Computed values

Calculations on Sc2PtZn (Fm-3m) with DFT (r2SCAN) yield a heat of formation of -0.9 eV atom⁻¹.
Calculations on Ta2NbW2V4 (C2/m) with DFT (r2SCAN) yield a mean distance between the V site and its first-shell neighbors of 2.813 Å.
Calculations on YAg3Se3 (R-3) with r²SCAN shifted to the HSE06 gap yield a calculated E_onset − Eg of 0.09 eV, a direct absorption onset at α = 10 μm⁻¹ of 2.75 eV, an optical absorption coefficient for vertical transitions at a wavelength of 589 nm of 6.0 per μm and an ideal solar cell efficiency for a 0.5 μm thick absorber with direct absorption only of 27.1 %.
Calculations on ordered Hf0.875Ti0.125O2 (P-1) (at 300 K) with DFT (r2SCAN) yield a cutoff frequency for 50% of the phonon heat transport in 100 nm grains of 71 cm⁻¹ and a cutoff frequency for 90% of the phonon heat transport in 100 nm grains of 231 cm⁻¹.
Calculations on NbSiBi (P4/nmm) with DFT (r2SCAN) (remark: without LO-TO splitting) yield a highest Γ-point phonon frequency of 365 cm⁻¹.
With r²SCAN+rVV10, we obtain for bismuth diselenide (C2/m) a second-order elastic constant C44 of 3.5 GPa, a second-order elastic constant C55 of 12.7 GPa, a second-order elastic constant C66 of 20.9 GPa, a second-order elastic constant C15 of 3.3 GPa, a second-order elastic constant C25 of -4.5 GPa and a second-order elastic constant C35 of 6.8 GPa.
Calculations on 68.4SnO2-31.6In2O3 glass (mol%) with r²SCAN+rVV10 (remark: a learned potential made the glass; this method failed its lab check; its conductivities tend to be low) yield a thermal conductivity at 100 K from Allen-Feldman theory of 0.436 W/mK, a thermal conductivity at 150 K from Allen-Feldman theory of 0.578 W/mK, a thermal conductivity at 200 K from Allen-Feldman theory of 0.678 W/mK, a thermal conductivity at 250 K from Allen-Feldman theory of 0.748 W/mK, a thermal conductivity at 400 K from Allen-Feldman theory of 0.857 W/mK and a thermal conductivity at 500 K from Allen-Feldman theory of 0.890 W/mK.
With DFT (r2SCAN), we obtain for Cs5PaF9 (Cmc2_1) a saturation magnetization of 0.034 T.
Calculations on ScCo2B2 (I4/mmm) with DFT (r2SCAN) yield a Sc 3d PDOS per atom integrated over occupied states of 1.8, a mean energy of the filled scandium 3d states measured from the Fermi level of -2.86 eV, a Co 3d PDOS per atom integrated over occupied states of 7.8, a mean energy of the filled cobalt 3d states measured from the Fermi level of -2.19 eV, a B 2p PDOS per atom integrated over occupied states of 2.7 and a mean energy of the filled boron 2p states measured from the Fermi level of -3.63 eV.
With PBEsol, at the ground state's structure, we obtain for CsLaP2S6 (P2_1/c) a predicted Ce³⁺ 5d level position below the host CBM of 0.45 eV.
Calculations on MgRhBi2 (P-3m1) with DFT (r2SCAN) yield a mean atomic volume of 24 Å3/atom.
Calculations on BaAu2 (P6/mmm) with r²SCAN+SOC (remark: The undoped crystal's own electrons and holes change the coefficient by 10 μV/K or more up to 10²¹ per cm³ at 300 K, up to 10²¹ at 600 K and up to 10²¹ at 900 K, and the second set's often at heavier doping and lower temperature too. Those values, of which some even have their sign reversed, hang on the overlap, and on giving electrons and holes the same relaxation time. r2SCAN can close a real gap. HSE06 gives these bands no gap) yield an intrinsic carrier density at 300 K of 1.9e+21 cm^-3, an intrinsic carrier density at 600 K of 2e+21 cm^-3 and an intrinsic carrier density at 900 K of 2e+21 cm^-3.
Calculations on S2O5F2 (P-42_1c) with r²SCAN+rVV10 yield an energy above hull (E_hull) of 0.0 meV/atom, a cohesive energy of 3.91 eV atom⁻¹ and a ρ_calc of 2.42 g/cm³.
With HSE06+SOC, we obtain for holes in MgCd2Se2S (Cmc21) an absolute Seebeck coefficient S(T = 900 K) at doping level N = 1e+18 cm⁻³ of 713 μV K⁻¹, an absolute Seebeck coefficient S(T = 900 K) at doping level N = 1e+19 cm⁻³ of 515 μV K⁻¹, an absolute Seebeck coefficient S(T = 900 K) at doping level N = 1e+20 cm⁻³ of 319 μV K⁻¹ and an absolute Seebeck coefficient S(T = 900 K) at doping level N = 1e+21 cm⁻³ of 146 μV K⁻¹.
Calculations on a complex of a vacant Si site and an interstitial Li atom in quartz (silicon(IV) oxide) (P3_221) with PBE0 (remark: the atom fills the vacancy; v_Si–Li_i(-3) may not be converged; v_Si(-4) may not be converged) yield a pairing energy (positive = bound) for Va_Si^4- + Li_i^1+ → (Va_Si–Li_i)^3- of 5.80 eV.
Calculations on CaMnBr4 (C2/m) with r²SCAN+U+rVV10 shifted to the HSE06 gap yield a n(589 nm) for E ⊥ bc of 1.87, a real part of the refractive index for E ∥ c at 589 nm of 1.91 and a b-axis refractive index at 589 nm of 1.91.